When Ag₂F₃ (C2/c) is calculated with r²SCAN, the single-crystal elastic constant C46 is -1.7 GPa. We ran r²SCAN on Y₂Ni₁₅Ga₂ (R3̄m) and found that its principal EFG component V_zz at the Y site is 4.98 ×10²¹ V/m², its Y-site field-gradient asymmetry parameter is 0.00, its principal EFG component V_zz at the Ga site is 2.76 ×10²¹ V/m², its Ga-site field-gradient asymmetry parameter is 0.00, its absolute value of eQV_zz/h at the gallium nucleus is 11.4 MHz and its highest NQR transition frequency for Ga is 5.71 MHz.